Crystal; Symmetry; observed; Theory; Density [g/cm³]; Energy above competing phases [meV/atom]
perovskite KNiF3; Pm-3m; density 3.986 g/cm³ (cubic perovskite, 298 K, X-ray density); r2SCAN+U; 3.97; -23